Calculations on BaMgGe (P213) with r²SCAN yield an enthalpy of formation of -0.6 eV/atom.
Calculations on LiBiO2(OH)2 (C2/c) with r2SCAN+D4 yield an enthalpy of formation of -1.3 eV/atom.